{"formula": "CuInSiS4", "sg": "I-4, No. 82", "xc": "r2SCAN+rVV10", "unit cell volume (14 atoms) [Å³]": 299.2}
{"formula": "ZrO2 (zirconium dioxide)", "sg": "C2/m, No. 12", "xc": "r2SCAN meta-GGA", "unit cell volume [Å³]": 356.5, "number of atoms in the cell": 24}
{"formula": "Na2SnF6 (sodium hexafluorostannate)", "sg": "P-31m, No. 162", "xc": "r2SCAN meta-GGA", "unit cell volume [Å³]": 121.1, "number of atoms in the cell": 9}
{"formula": "AuSbTe2O8", "sg": "P2, No. 3", "xc": "DFT (PBEsol)", "unit cell volume (12 atoms) [Å³]": 179.0}
{"formula": "BaAgSnSb", "sg": "Cmcm", "xc": "HSE06 hybrid DFT", "unit cell volume (16 atoms) [Å³]": 483.1}
{"formula": "FePtCo6", "sg": "P4/mmm, No. 123", "xc": "DFT (PBEsol)", "unit cell volume (Z = 1) [Å³]": 89.32}
{"formula": "RbPb2PBr2", "sg": "P-6m2", "xc": "DFT (PBEsol)", "unit cell volume (6 atoms) [Å³]": 187.9, "volume per atom [Å³]": 31.32}
{"formula": "LaRuMnSi2", "sg": "F222", "xc": "r2SCAN meta-GGA", "unit cell volume (60 atoms) [Å³]": 1077}
{"formula": "SrAl", "sg": "P63/mmc", "xc": "DFT (PBEsol)", "unit cell volume [Å³]": 286.3, "number of formula units Z": 4}
{"formula": "Ta5Ga6", "sg": "Cmmm", "xc": "PET-OMat-S (machine-learned potential)", "unit cell volume [Å³]": 364.2, "number of formula units Z": 2}
{"formula": "ThW6Te8", "sg": "R-3, No. 148", "xc": "r2SCAN+rVV10", "unit cell volume (hexagonal axes) [Å³]": 1120, "number of formula units Z": 3, "volume per atom [Å³]": 24.90}
{"formula": "La2NiSi3", "sg": "P-62m, No. 189", "xc": "PET-OMat-S (machine-learned potential)", "unit cell volume [Å³]": 372.0, "number of formula units Z": 3, "volume per atom [Å³]": 20.67}
{"formula": "Na2Cu2ZrS4", "sg": "C2/m", "xc": "DFT (PBEsol)", "unit cell volume [Å³]": 324.2, "number of formula units Z": 2, "volume per atom [Å³]": 18.01}
{"formula": "WMoS2Se2", "sg": "Cm, No. 8", "xc": "PET-OMAD-S+D3(BJ) (machine-learned potential)", "unit cell volume [Å³]": 421.2, "number of formula units Z": 4}
{"formula": "Cd3Y6Al2In", "sg": "Immm, No. 71", "xc": "HSE12s", "unit cell volume (Z = 2) [Å³]": 611.3}
{"formula": "La5Ag", "sg": "P4/mmm, No. 123", "xc": "r2SCAN meta-GGA", "unit cell volume [Å³]": 200.9, "number of atoms in the cell": 6, "volume per atom [Å³]": 33.49}